1. Mg2NbN3 [C2/c, #15], self-trapped hole (STH): r2SCAN (remark: no self-trapped carrier was found) trapping energy E_trap 0.00 eV
2. CdCON2H4Cl2 [P-1, #2], self-localized electron: r2SCAN+rVV10 trapping energy E_trap 0.65 eV, E_c − E_t 2.20 eV, lattice deformation energy 1.55 eV, hopping barrier 0.42 eV
3. cubic BaSnO3 [Pm-3m], self-trapped hole: r2SCAN trapping energy E_trap 0.23 eV, height of the level above the top of the valence band 0.97 eV, lattice deformation energy 0.74 eV
4. Li2SnSe3 [Cc, #9], self-localized electron: r2SCAN+rVV10 (remark: no self-trapped carrier was found) trapping energy E_trap 0.00 eV
5. La3ZnAlS7 [P6_3, #173], self-trapped hole (STH): r2SCAN (remark: no self-trapped carrier was found) trapping energy E_trap 0.00 eV
6. low quartz (silica), self-localized electron: r2SCAN (remark: no self-trapped carrier was found) trapping energy E_trap 0.00 eV
7. C4H4CaO6 [C2/c], self-trapped hole: r2SCAN+rVV10 trapping energy E_trap 0.78 eV, height of the level above the top of the valence band 2.49 eV, lattice deformation energy 1.71 eV, hopping barrier 0.35 eV
8. thoreaulite (SnTa2O6), self-trapped hole (STH): r2SCAN trapping energy E_trap 0.38 eV, height of the level above the top of the valence band 1.20 eV, lattice deformation energy 0.82 eV, hopping barrier 0.12 eV
9. Li4SeO5 [C2/c, #15], self-localized electron: r2SCAN trapping energy E_trap 0.98 eV, E_c − E_t 2.71 eV, lattice deformation energy 1.73 eV, hopping barrier 0.60 eV
10. YMoB4 [Pbam], self-trapped hole: r2SCAN (remark: no self-trapped carrier was found) trapping energy E_trap 0.00 eV
11. ordered W0.5Mo0.5S2 [Cmm2, #35], self-trapped hole (STH): r2SCAN+rVV10 (remark: no self-trapped carrier was found) trapping energy E_trap 0.00 eV
12. dicalcium germanide (Ca2Ge) [Pnma, #62], self-trapped hole (STH): r2SCAN (remark: no self-trapped carrier was found) trapping energy E_trap 0.00 eV